Computed values

Task: estimate the DFT-PBE result for Ba2YbTaO6 (Fm-3m).
Answer: total magnetic moment 1.0 μB per formula unit

Task: estimate the DFT-r2SCAN result for Au4TiLa2O2 (No. 63).
Answer: total magnetic moment 0.00 μB per formula unit

Task: estimate the r²SCAN+rVV10 result for PbSn3O8 (Pmn21).
Answer: total magnetic moment 0.00 μB per formula unit

Q: What does DFT-PBEsol give for VCo (Pm-3m)?
A: The total magnetic moment is 1.82 μB per formula unit.

Task: estimate the DFT-HSE06 result for half-Heusler AlLiSi.
Answer: total magnetic moment 0.00 μB per formula unit

Q: What does DFT-r2SCAN give for Ag4AsPS6 (Cm)?
A: The total magnetic moment is 0.00 μB per formula unit.

Q: What does DFT-r2SCAN give for Pd6Se (No. 62)?
A: The total magnetic moment is 0.00 μB per formula unit.

Q: What does DFT-r2SCAN give for Al8Fe4Sc (No. 139)?
A: The total magnetic moment is 6.68 μB per formula unit.

Q: What does DFT-r2SCAN give for V2SrLiF11 (No. 87)?
A: The total magnetic moment is 0.00 μB per formula unit.

Q: What does DFT-r2SCAN give for Cs4WO5 (C2)?
A: The total magnetic moment is 0.00 μB per formula unit.

Q: What does DFT-r2SCAN give for Fe4MnS7 (No. 5)?
A: The total magnetic moment is 0.00 μB per formula unit.

Task: estimate the DFT-r2SCAN result for ScPd2 (I4/mmm).
Answer: total magnetic moment 0.00 μB per formula unit